Calculated properties

Compound & Symmetry & Functional & Remark & Total spin moment [μB per formula unit] \\
\hline
cubic NiMoSi & F-43m & PBE & another spin order may be lower & 1.58 \\
tetragonal W2AlO6 & P4_2/mnm & SCAN & - & 0.00 \\
orthorhombic VBa3O6 & Cmc2_1 & r2SCAN & the magnetic order is undecided & 1.0 \\
RbKMn2F10 & Pmc21 & PBE+U & another spin order may be lower & 6.01 \\
Ti3VO8 & C2/m & PW91 & another spin order may be lower & 1.00 \\
orthorhombic Ir2BiO7 & Pca2_1 & r2SCAN+rVV10 & the magnetic order is undecided & 0.00 \\
orthorhombic PtNbGe & Pnma & r2SCAN & - & 0.00 \\
hexagonal Nb4NiS8 & P6_3/mmc & r2SCAN & - & 1.70 \\
monoclinic Bi3CoMn2S6 & C2/m & optB86b-vdW & another spin order may be lower & 4.00 \\
La6In2C & Fm-3m & r2SCAN & - & 1.46 \\
Ba2La2CoTe2O12 & R-3 & B3PW91 & other calculations of this phase find no net moment & 3.00 \\
monoclinic Ni2Sc5Y & P2_1/m & PBE & - & 0.00 \\